Compound & Symmetry & Theory & Remark & Result \\
\hline
BaPt$_{6}$Ga$_{12}$ & R-3m & r²SCAN & - & EFG asymmetry parameter η at the Ba site 0.00 \\
Ca$_{2}$Rh$_{3}$Ir$_{3}$B$_{4}$ & P2/m & r²SCAN & - & formation enthalpy -0.67 eV/atom \\
La$_{6}$Ge$_{2}$TeSe$_{3}$ & C2/m & r2SCAN+rVV10 & - & DOS at E$_{F}$ with SOC 0.35 per eV per atom \\
Rh8SbTe2 & Immm & r²SCAN & - & average Rh Bader charge -0.18 e; average Sb Bader charge 0.74 e; average Te Bader charge 0.35 e \\
a-La$_{0.66}$Hf$_{0.17}$Zr$_{0.17}$O$_{1.67}$ & - & r²SCAN & a learned potential made the glass & ε$_{s}$ 25.016 \\
SrCdAs2O7 & P-1 & r²SCAN & - & avg. Bader vol. (Sr) 17.0 Å^3; avg. Bader vol. (Cd) 14.4 Å^3; avg. Bader vol. (As) 7.6 Å^3; avg. Bader vol. (O) 14.8 Å^3 \\
tetragonal SrC$_{2}$ & I4/mmm & AM05 & - & calculated electronic band gap 1.53 eV \\
Lu$_{3}$GeS$_{2}$(10-1) & C2/c & r²SCAN & - & surface energy σ 0.77 J m⁻² \\